Simulation summary

Q: What does r²SCAN give for ordered PbMg0.5Cd0.5O3 [#146]?
A: The volume of the conventional unit cell (hexagonal axes, 30 atoms) is 390.6 Å³ and the volume per atom is 13.02 Å³.

Task: estimate the r²SCAN+rVV10 result for ClH2Pr [#166].
Answer: volume of the conventional unit cell (hexagonal axes, Z = 6) 396.7 Å³